Simulation summary

Li3Y2AlN4 (P-3m1) by HSE -> calculated least direct gap 2.56 eV
C8H8O4Zn (P-1) by HSE -> calculated least direct gap 5.64 eV, calculated band gap with spin-orbit coupling 5.64 eV
ThSnI6 (No. 163) by HSE -> calculated least direct gap 2.64 eV, calculated band gap with spin-orbit coupling 2.22 eV, calculated least direct gap with spin-orbit coupling 2.46 eV
MgAu(SeO3)2 (No. 12) by HSE -> calculated least direct gap 2.34 eV, calculated band gap with spin-orbit coupling 2.24 eV
Pb3SnTe4 (No. 221) by HSE -> calculated least direct gap 0.36 eV
Cs3MnI5 (No. 140) by HSE -> calculated least direct gap 4.17 eV, calculated band gap with spin-orbit coupling 3.90 eV
K3Ce2ZrS6 (No. 12) by HSE -> calculated least direct gap 0.69 eV
Na3YPu2S6 (C2/m) by r²SCAN -> calculated least direct gap 0.68 eV, calculated band gap with spin-orbit coupling 0.68 eV
BaF4 (R-3m) by HSE -> calculated least direct gap 3.13 eV, calculated band gap with spin-orbit coupling 3.12 eV
Cu2Ga2Se7Cl8 (No. 15) by r2SCAN+rVV10 -> calculated least direct gap 1.83 eV
hübnerite (manganese tungsten oxide) by HSE -> calculated least direct gap 3.63 eV, density 7.23 g/cm³, energy above competing phases -82 meV/atom [lab value: density 7.228 g/cm³ (huebnerite, X-ray density)]
Ge3As2Se3 (No. 2) by r2SCAN+rVV10 -> calculated least direct gap 1.59 eV
GaIrSe3 (No. 160) by r2SCAN+rVV10 -> calculated least direct gap 1.25 eV
C15H22N2 (No. 4) by HSE -> calculated least direct gap 3.66 eV, calculated band gap with spin-orbit coupling 3.64 eV
(SeCl3)(AsF6) (No. 14) by r2SCAN+rVV10 -> calculated least direct gap 4.16 eV
C18H16N6 (No. 14) by HSE -> calculated least direct gap 4.15 eV, calculated band gap with spin-orbit coupling 4.05 eV
α-barium aluminum pentafluoride by HSE -> calculated least direct gap 10.01 eV, calculated band gap with spin-orbit coupling 10.01 eV
Rb7EuFe6O2(PO4)8 (No. 2) by HSE -> calculated least direct gap 2.90 eV
Sr2ScTaO6 (No. 12) by GW (G₀W₀@r2SCAN) -> calculated least direct gap 5.76 eV, quasiparticle weight at valence top 0.76, quasiparticle weight at conduction bottom 0.81, calculated band gap with spin-orbit coupling 5.65 eV, calculated least direct gap with spin-orbit coupling 5.72 eV
cubic trizirconium tetranitride by HSE -> calculated least direct gap 1.56 eV, calculated band gap with spin-orbit coupling 1.53 eV [lab value: band gap 1.6 eV (cubic (c-Zr3N4))]
Bi2CdF12 (No. 2) by HSE -> calculated least direct gap 4.53 eV, calculated band gap with spin-orbit coupling 4.52 eV, calculated least direct gap with spin-orbit coupling 4.55 eV
LiLaPdSn (No. 216) by HSE -> calculated least direct gap 0.92 eV, calculated band gap with spin-orbit coupling 0.37 eV, calculated least direct gap with spin-orbit coupling 0.88 eV
hexagonal lanthanum tribromide, cell and ions relaxed in r2SCAN+rVV10 by HSE06 with spin-orbit coupling -> calculated least direct gap 4.44 eV [lab value: band gap 5.3 eV]
InV4Se8 (No. 216) by r²SCAN -> calculated least direct gap 0.33 eV